When NiIr3 in Pmmm is calculated with r2SCAN, the unsigned on-site spin magnetic moment (Ni, w/ SOC) is 0.27 Bohr magnetons.

We ran r2SCAN on the Co-Pt compound CoPt4 in I4/m and found that its unsigned on-site spin magnetic moment (Co, w/ SOC) is 2.25 Bohr magnetons, its unsigned on-site spin magnetic moment (Pt, w/ SOC) is 0.32 Bohr magnetons and its total spin magnetic moment with spin-orbit coupling is 3.36 μB per formula unit.

When Li3PaPu2S6 (lithium protactinium plutonium sulfide) in C2/m is calculated with r2SCAN, the unsigned on-site spin magnetic moment (Pa, w/ SOC) is 0.89 Bohr magnetons, the unsigned on-site spin magnetic moment (Pu, w/ SOC) is 4.75 Bohr magnetons and the total spin magnetic moment with spin-orbit coupling is 11.61 μB per formula unit.

We ran r2SCAN on Fe2Co2NiIrAl2 in P-4m2 and found that its unsigned on-site spin magnetic moment (Fe, w/ SOC) is 3.18 Bohr magnetons, its unsigned on-site spin magnetic moment (Co, w/ SOC) is 1.70 Bohr magnetons, its unsigned on-site spin magnetic moment (Ni, w/ SOC) is 0.72 Bohr magnetons, its unsigned on-site spin magnetic moment (Ir, w/ SOC) is 0.49 Bohr magnetons and its total spin magnetic moment with spin-orbit coupling is 10.50 μB per formula unit.

We ran r2SCAN+rVV10 on Li2Tl2PuSe4 (lithium thallium plutonium selenide) in C2/m and found that its unsigned on-site spin magnetic moment (Pu, w/ SOC) is 3.99 Bohr magnetons.

When YbMnSi (ytterbium manganese silicide) in Pnma is calculated with r2SCAN, the unsigned on-site spin magnetic moment (Mn, w/ SOC) is 3.71 Bohr magnetons.

We ran r2SCAN+rVV10 on ReCl2F6 in Pc and found that its unsigned on-site spin magnetic moment (Re, w/ SOC) is 0.41 Bohr magnetons and its total spin magnetic moment with spin-orbit coupling is 0.95 μB per formula unit.

When the Cr-Pd-Pt compound CrPd2Pt in I-4m2 is calculated with r2SCAN, the unsigned on-site spin magnetic moment (Cr, w/ SOC) is 3.24 Bohr magnetons.

When SnMoF6 (tin molybdenum fluoride) in P-1 is calculated with r2SCAN+U, the unsigned on-site spin magnetic moment (Mo, w/ SOC) is 1.10 Bohr magnetons.

When AgPt2F11 (silver platinum fluoride) in I4/mcm is calculated with r2SCAN, the unsigned on-site spin magnetic moment (Ag, w/ SOC) is 0.14 Bohr magnetons, the unsigned on-site spin magnetic moment (Pt, w/ SOC) is 0.20 Bohr magnetons and the total spin magnetic moment with spin-orbit coupling is 1.23 μB per formula unit.

We ran r2SCAN on the Ti-Fe-Pt compound Ti2Fe3Pt4 in C2/m and found that its unsigned on-site spin magnetic moment (Ti, w/ SOC) is 0.44 Bohr magnetons, its unsigned on-site spin magnetic moment (Pt, w/ SOC) is 0.19 Bohr magnetons and its total spin magnetic moment with spin-orbit coupling is 8.51 μB per formula unit.

When Na2BiPuO6 (sodium bismuth plutonium oxide) in R3 is calculated with r2SCAN+U, the unsigned on-site spin magnetic moment (Pu, w/ SOC) is 1.26 Bohr magnetons.

We ran r2SCAN on the Hf-Mn-Ni compound Hf3Mn2Ni in P4/mmm and found that its unsigned on-site spin magnetic moment (Mn, w/ SOC) is 0.18 Bohr magnetons and its total spin magnetic moment with spin-orbit coupling is 0.18 μB per formula unit.

We ran r2SCAN on the Ni-Pd-Pt compound Ni3Pd2Pt6 in P-1 and found that its unsigned on-site spin magnetic moment (Ni, w/ SOC) is 1.09 Bohr magnetons, its unsigned on-site spin magnetic moment (Pd, w/ SOC) is 0.27 Bohr magnetons, its unsigned on-site spin magnetic moment (Pt, w/ SOC) is 0.31 Bohr magnetons and its total spin magnetic moment with spin-orbit coupling is 5.38 μB per formula unit.

When Rb3Np(PO4)2 in C2/m is calculated with r2SCAN, the unsigned on-site spin magnetic moment (Np, w/ SOC) is 3.33 Bohr magnetons and the total spin magnetic moment with spin-orbit coupling is 3.88 μB per formula unit.

We ran r2SCAN+rVV10 on Rb2U2SnSe6 (rubidium uranium tin selenide) in C2/m and found that its unsigned on-site spin magnetic moment (U, w/ SOC) is 1.90 Bohr magnetons and its total spin magnetic moment with spin-orbit coupling is 3.77 μB per formula unit.

We ran r2SCAN on Na2AcCrH8 in P-3m1 and found that its unsigned on-site spin magnetic moment (Cr, w/ SOC) is 2.03 Bohr magnetons.

When Y2Ag2US6 (yttrium silver uranium sulfide) in C2/m is calculated with r2SCAN, the unsigned on-site spin magnetic moment (U, w/ SOC) is 1.78 Bohr magnetons and the total spin magnetic moment with spin-orbit coupling is 1.89 μB per formula unit.

We ran r2SCAN on the Ta-Mn-Al compound Ta6MnAl6 in R-3m and found that its unsigned on-site spin magnetic moment (Mn, w/ SOC) is 3.00 Bohr magnetons.

When the Ni-Ir compound Ni5Ir in Cm is calculated with r2SCAN, the unsigned on-site spin magnetic moment (Ir, w/ SOC) is 0.54 Bohr magnetons and the total spin magnetic moment with spin-orbit coupling is 4.17 μB per formula unit.

We ran r2SCAN+U on Na2U(PO4)2 in P-3 and found that its unsigned on-site spin magnetic moment (U, w/ SOC) is 1.62 Bohr magnetons and its total spin magnetic moment with spin-orbit coupling is 1.90 μB per formula unit.

When CoCrPaO6 in P-1 is calculated with r2SCAN+U, the unsigned on-site spin magnetic moment (Co, w/ SOC) is 2.54 Bohr magnetons, the unsigned on-site spin magnetic moment (Cr, w/ SOC) is 0.88 Bohr magnetons and the total spin magnetic moment with spin-orbit coupling is 4.00 μB per formula unit.

When Mn3InI8 (manganese indium iodide) in R-3m is calculated with r2SCAN+U+rVV10, the unsigned on-site spin magnetic moment (Mn, w/ SOC) is 4.63 Bohr magnetons and the total spin magnetic moment with spin-orbit coupling is 14.76 μB per formula unit.

When Tl2InPuS4 in P2/m is calculated with r2SCAN+rVV10, the unsigned on-site spin magnetic moment (Pu, w/ SOC) is 4.48 Bohr magnetons.

When PaF4 in P-421c is calculated with r2SCAN, the unsigned on-site spin magnetic moment (Pa, w/ SOC) is 0.75 Bohr magnetons and the total spin magnetic moment with spin-orbit coupling is 0.92 μB per formula unit.

We ran r2SCAN+rVV10 on NpSnBr6 (neptunium tin bromide) in C2/m and found that its unsigned on-site spin magnetic moment (Np, w/ SOC) is 2.84 Bohr magnetons.

We ran r2SCAN+U+rVV10 on PbCdMn2Br8 (lead cadmium manganese bromide) in P2/m and found that its unsigned on-site spin magnetic moment (Mn, w/ SOC) is 4.57 Bohr magnetons.

We ran r2SCAN+rVV10 on TlLuMnSe3 (thallium lutetium manganese selenide) in Cmcm and found that its unsigned on-site spin magnetic moment (Mn, w/ SOC) is 4.08 Bohr magnetons.

When Y4Sn2Ge in C2/m is calculated with r2SCAN, the unsigned on-site spin magnetic moment (Y, w/ SOC) is 0.15 Bohr magnetons and the total spin magnetic moment with spin-orbit coupling is 1.73 μB per formula unit.

When NaCmTiO4 in P4/nmm is calculated with r2SCAN, the size of the spin moment μ_S per curium atom with spin-orbit interaction included is 6.16 Bohr magnetons.

When Hf3MnAl3Ge2 (hafnium manganese aluminum germanide) in P-62m is calculated with r2SCAN, the unsigned on-site spin magnetic moment (Mn, w/ SOC) is 0.93 Bohr magnetons.

When Cd2FeNpO6 (cadmium iron neptunium oxide) in P-1 is calculated with r2SCAN+U, the unsigned on-site spin magnetic moment (Fe, w/ SOC) is 3.39 Bohr magnetons, the unsigned on-site spin magnetic moment (Np, w/ SOC) is 1.06 Bohr magnetons and the total spin magnetic moment with spin-orbit coupling is 4.94 μB per formula unit.